First-principles data

Na₂U₂SiO₈F₂ (space group I4₁/amd) / r²SCAN / mean Na on-site force constant: 33 N/m / mean U on-site force constant: 757 N/m / mean Si on-site force constant: 722 N/m / mean O on-site force constant: 258 N/m / mean F on-site force constant: 90 N/m
K3Ta3Si2O13 (space group P-62m) / r²SCAN / mean K on-site force constant: 42 N/m / mean Ta on-site force constant: 498 N/m / mean Si on-site force constant: 760 N/m / mean O on-site force constant: 275 N/m
Ba₂ZrSnO₆ (space group Fm-3m) / r²SCAN / mean Ba on-site force constant: 101 N/m / mean Zr on-site force constant: 358 N/m / mean Sn on-site force constant: 415 N/m / mean O on-site force constant: 168 N/m
Ga₂Ti₂O₇ (space group P2₁/c) / r²SCAN / mean Ga on-site force constant: 298 N/m / mean Ti on-site force constant: 533 N/m / mean O on-site force constant: 246 N/m
MgFeP2O7 (space group P-1) / r²SCAN+U / mean Mg on-site force constant: 155 N/m / mean Fe on-site force constant: 169 N/m / mean P on-site force constant: 1032 N/m / mean O on-site force constant: 370 N/m
BiMgO(AsO₄) (space group P-1) / r²SCAN / mean Bi on-site force constant: 235 N/m / mean Mg on-site force constant: 152 N/m / mean As on-site force constant: 783 N/m / mean O on-site force constant: 245 N/m
LaCuZnP₂ (space group P3m1) / r²SCAN / mean La on-site force constant: 131 N/m / mean Cu on-site force constant: 49 N/m / mean Zn on-site force constant: 82 N/m / mean P on-site force constant: 134 N/m
CrBr₂ (chromium(II) bromide) (space group C2/m) / r²SCAN+U+rVV10 / mean Cr on-site force constant: 115 N/m / mean Br on-site force constant: 77 N/m